Computed values

hexagonal LaNiIn (P-62m)
functional: DFT-r2SCAN
isochoric heat capacity (50 K): 39.0 J/(mol K)
isochoric heat capacity (100 K): 62.1 J/(mol K)
isochoric heat capacity (200 K): 71.1 J/(mol K)
isochoric heat capacity (298 K): 73.2 J/(mol K)
isochoric heat capacity (600 K): 74.4 J/(mol K)
isochoric heat capacity (1000 K): 74.7 J/(mol K)

orthorhombic ZnPt3O6 (Cmmm)
functional: DFT-r2SCAN
isochoric heat capacity (50 K): 30 J/(mol K)
isochoric heat capacity (100 K): 75 J/(mol K)
isochoric heat capacity (200 K): 140 J/(mol K)
isochoric heat capacity (298 K): 182 J/(mol K)
isochoric heat capacity (600 K): 228 J/(mol K)
isochoric heat capacity (1000 K): 241 J/(mol K)